We ran PBEsol, harmonic, at constant volume on CdAs2 in Pna21, No. 33 and found that its isochoric heat capacity at T = 298 K from harmonic lattice dynamics (DFT-PBEsol) is 71.1 J/(mol K). When NaBaLaCl6 in P3 is calculated with PBEsol, harmonic, the PBEsol first phonon gap edge ratio (upper/lower, 1 if gapless) is 1, the harmonic ZPVE at the GGA-PBEsol level is 25.7 meV/atom, the vibrational contribution to the entropy at T = 298 K from DFT-PBEsol is 338.4 J/(mol K) and the isochoric heat capacity at T = 298 K from harmonic lattice dynamics (DFT-PBEsol) is 215.1 J/(mol K). When LiAlO2 (phase not stated) is measured, the heat capacity is 67.8 J/(mol K) (298 K). When LiAlO2 in I-42d, No. 122 is calculated with PBEsol, quasi-harmonic to first order, at constant pressure, the constant-pressure heat capacity at 300 K calculated with PBEsol is 68.4 J/(mol K). We ran PBEsol on Zn2SeO in P-4m2, No. 115 and found that its mean coefficient of linear thermal expansion at T = 300 K is 6.482 ×10⁻⁶ K⁻¹, its mean Gruneisen parameter ⟨γ⟩ (300 K) is 0.780, its Cp (300 K) is 90.44 J/(mol K) and its entropy at 298.15 K is 123.48 J/(mol K).